Calculated properties

At the r²SCAN level, B7CoNb3 [Cmcm] shows an interband ε2 (3 eV) of 14 and an interband ε2 (5 eV) of 10.
According to r2SCAN+rVV10, Bi2NSSr6 [Fm-3m] has an absorption of a small sphere in water (400 to 700 nm) of 7.2 μm²/μm³ and an absorption of a small sphere in water (700 to 1350 nm) of 13 μm²/μm³.
According to r²SCAN, CuNTi2Zr [P4/mmm] has a volume of 14.7 Å³ per atom.
According to r²SCAN, AlHf2Rh5 [Pbam] has a calculated band gap of 0.00 eV.